Calculated properties

Zn2SiO4-III [Pnma] by r²SCAN => unit cell volume 346.6 Å³, number of formula units Z 4, volume per atom 12.38 Å³
ZrTiO4 [Pmma, no. 51] by rigid-ion Morse (force field) => unit-cell volume 282.1 Å³, number of atoms in the cell 24
Ca2MgO3 [Immm, no. 71] by GGA-PBEsol => unit-cell volume 146.7 Å³, number of atoms in the cell 12
NbVO5 [Pmn21, no. 31] by GGA-PBEsol => cell volume (14 atoms) 181.7 Å³
CoPt [I41/amd, no. 141] by GGA-PBE => cell volume (Z = 4) 108.3 Å³
Rb3Cl2Br [P-3m1, no. 164] by LDA => unit cell volume 203.4 Å³, number of formula units Z 1
Sr2MoAgO6 [C2/m] by GGA-PBEsol => cell volume V (Z = 2) 269.5 Å³
L21 Fe2TiAl by r²SCAN => unit cell volume 194.2 Å³, number of formula units Z 4
LaCuO2 [P63/mmc, no. 194] by SevenNet-0 (machine-learned potential) => unit-cell volume 146.4 Å³, number of formula units Z 2
TlBiTe2 [R-3m, no. 166] by AM05 => volume of the unit cell (hexagonal axes, 12 atoms) 412.7 Å³, volume per atom 34.39 Å³
UFe6Ge6 [P6/mmm, no. 191] by HSE06 (remark: doubtful) => unit cell volume (13 atoms) 193.7 Å³
WTiMo2C4 [Pmm2, no. 25] by r²SCAN => conventional cell volume 83.73 Å³, number of formula units Z 1